First-principles data

Q: What does r2SCAN give for hexagonal AuCu6Si in P-6m2, No. 187?
A: The imaginary part of the interband dielectric function at 0.5 eV is 100, the imaginary part of the interband dielectric function at 0.75 eV is 75, the imaginary part of the interband dielectric function at 1 eV is 54, the imaginary part of the interband dielectric function at 1.25 eV is 46, the imaginary part of the interband dielectric function at 1.5 eV is 27 and the imaginary part of the interband dielectric function at 2 eV is 13.

Task: estimate the r2SCAN result for tetragonal Co2HoB2 in I4/mmm, No. 139.
Answer: imaginary part of the interband dielectric function at 0.5 eV 19, imaginary part of the interband dielectric function at 0.75 eV 20, imaginary part of the interband dielectric function at 1 eV 31, imaginary part of the interband dielectric function at 1.25 eV 24, imaginary part of the interband dielectric function at 1.5 eV 17 and imaginary part of the interband dielectric function at 2 eV 17

Task: estimate the r2SCAN result for hexagonal Nb3AsS3 in P63/m, No. 176.
Answer: imaginary part of the interband dielectric function at 0.5 eV 30, imaginary part of the interband dielectric function at 0.75 eV 23, imaginary part of the interband dielectric function at 1 eV 13, imaginary part of the interband dielectric function at 1.25 eV 12, imaginary part of the interband dielectric function at 1.5 eV 14 and imaginary part of the interband dielectric function at 2 eV 15

Q: What does r2SCAN give for VP2 in C2/m?
A: The imaginary part of the interband dielectric function at 0.5 eV is 27, the imaginary part of the interband dielectric function at 0.75 eV is 18, the imaginary part of the interband dielectric function at 1 eV is 15, the imaginary part of the interband dielectric function at 1.25 eV is 16, the imaginary part of the interband dielectric function at 1.5 eV is 16 and the imaginary part of the interband dielectric function at 2 eV is 16.

Q: What does r2SCAN give for tetragonal Ru2CoMgC in P4/mmm, No. 123?
A: The imaginary part of the interband dielectric function at 3 eV is 14 and the imaginary part of the interband dielectric function at 5 eV is 8.6.

Q: What does r2SCAN give for tetragonal InMg4La15 in P4/mmm, No. 123?
A: The imaginary part of the interband dielectric function at 3 eV is 7.6 and the imaginary part of the interband dielectric function at 5 eV is 4.8.

Task: estimate the r2SCAN result for tetragonal PtCoFe4Si2 in P-4m2, No. 115.
Answer: imaginary part of the interband dielectric function at 0.5 eV 20, imaginary part of the interband dielectric function at 0.75 eV 12, imaginary part of the interband dielectric function at 1 eV 15, imaginary part of the interband dielectric function at 1.25 eV 21, imaginary part of the interband dielectric function at 1.5 eV 28 and imaginary part of the interband dielectric function at 2 eV 20

Task: estimate the r2SCAN result for orthorhombic SnPdSr2 in Amm2, No. 38.
Answer: imaginary part of the interband dielectric function at 0.5 eV 8.7, imaginary part of the interband dielectric function at 0.75 eV 8.0, imaginary part of the interband dielectric function at 1 eV 9.5, imaginary part of the interband dielectric function at 1.25 eV 13, imaginary part of the interband dielectric function at 1.5 eV 23 and imaginary part of the interband dielectric function at 2 eV 8.6

Q: What does r2SCAN give for monoclinic AgIrLa2 in P21/m, No. 11?
A: The imaginary part of the interband dielectric function at 0.5 eV is 78, the imaginary part of the interband dielectric function at 0.75 eV is 38, the imaginary part of the interband dielectric function at 1 eV is 21, the imaginary part of the interband dielectric function at 1.25 eV is 16, the imaginary part of the interband dielectric function at 1.5 eV is 15 and the imaginary part of the interband dielectric function at 2 eV is 17.

Q: What does r2SCAN give for Mg8RuAg2 in Immm?
A: The imaginary part of the interband dielectric function at 0.5 eV is 64, the imaginary part of the interband dielectric function at 0.75 eV is 46, the imaginary part of the interband dielectric function at 1 eV is 41, the imaginary part of the interband dielectric function at 1.25 eV is 32, the imaginary part of the interband dielectric function at 1.5 eV is 24 and the imaginary part of the interband dielectric function at 2 eV is 25.

Q: What does r2SCAN give for monoclinic Zn2PdBa2 in C2/m, No. 12?
A: The imaginary part of the interband dielectric function at 3 eV is 6.0 and the imaginary part of the interband dielectric function at 5 eV is 3.0.

Task: estimate the r2SCAN result for orthorhombic Ga3Ru4Ge in Pmmm, No. 47.
Answer: imaginary part of the interband dielectric function at 3 eV 12 and imaginary part of the interband dielectric function at 5 eV 6.1